DFT results

Formula, Symmetry, Method, Slope of ln(magnetic moment) vs. ln(volume), Bulk modulus −V(∂P/∂V) [GPa]
tetragonal SrAgCu₂F₈, No. 82, r²SCAN, 1.16, 45.0
MnCu5Ga2, P4/mmm, r²SCAN, 0.43, 136
monoclinic FePd₄In, No. 12, r²SCAN, 0.13, 161
Ti3Sb, Pm-3n, r²SCAN, 1.06, 121
cubic ScCoNiGa, No. 216, r²SCAN, 1.23, 136
tetragonal Sc₂FeAuC, No. 123, r²SCAN, 1.01, 129
hexagonal Sc₃MnGa₃Ge₂, No. 189, r²SCAN, 1.05, 94.1